PET-MAD-S 1.6 (machine-learned potential) run on Cu4Hg2SiGeS4Se4 (P1), -2.4% biaxial strain in the (010) plane finished: energy relative to the unstrained cell = 9.471 meV/atom, mean in-plane stress, positive in tension = -2.988 GPa
PET-OMAD-S+D3(BJ) (machine-learned potential) run on cubic Cu3N, (110) plane strained biaxially by +1.6% finished: energy relative to the unstrained cell = 3.585 meV/atom, mean in-plane stress, positive in tension = 2.711 GPa
rSCAN run on ScInN2 (P-4m2, #115), -0.75% uniaxial deformation along [001] finished: energy relative to the unstrained cell = 0.027 meV/atom, uniaxial stress, positive in tension = -0.682 GPa
PET-OMAD-S (machine-learned potential) run on InAlSb2 (R3m, #160), under uniaxial strain of +1.6% in the [11-20] direction, other dimensions fixed finished: energy relative to the unstrained cell = 2.045 meV/atom, uniaxial stress, positive in tension = 1.281 GPa
MEAM (force field) run on MoPt2 (Immm), -1% uniaxial strain along [010] finished: energy relative to the unstrained cell = 0.883 meV/atom, uniaxial stress, positive in tension = -1.885 GPa
EAM (force field) run on WAl8 (I4/mmm, #139), (001) plane strained biaxially by +2% (remark: doubtful: it relaxed to a cell whose proportions differ from the given one's by over 8%) finished: energy relative to the unstrained cell = 3.398 meV/atom, mean in-plane stress, positive in tension = 1.494 GPa
r2SCAN run on PbCd3SeTe3 (Pmm2), +1% biaxial strain in the (001) plane, other dimensions held finished: energy relative to the unstrained cell = 1.424 meV/atom, mean in-plane stress, positive in tension = 0.754 GPa
PBEsol run on Ga2BP3 (P3m1, #156), (0001) plane strained biaxially by -0.75% finished: energy relative to the unstrained cell = 1.365 meV/atom, mean in-plane stress, positive in tension = -1.678 GPa
PBEsol run on KNiO6I (P312, #149), +2.4% uniaxial deformation along [0001] finished: energy relative to the unstrained cell = 0.927 meV/atom, uniaxial stress, positive in tension = 1.192 GPa
PET-MAD-S 1.6 (machine-learned potential) run on CsIF6 (R-3, #148), (10-10) plane strained biaxially by +1% finished: energy relative to the unstrained cell = 0.374 meV/atom, mean in-plane stress, positive in tension = 0.310 GPa
PET-OMAD-S (machine-learned potential) run on In2Ga5P7 (R3m), +3% uniaxial strain along [0001] finished: energy relative to the unstrained cell = 7.675 meV/atom, uniaxial stress, positive in tension = 3.833 GPa
PBEsol run on Ag4Tl4S6TeSe (P1, #1), +2.4% uniaxial deformation along [001] finished: energy relative to the unstrained cell = 1.881 meV/atom, uniaxial stress, positive in tension = 0.973 GPa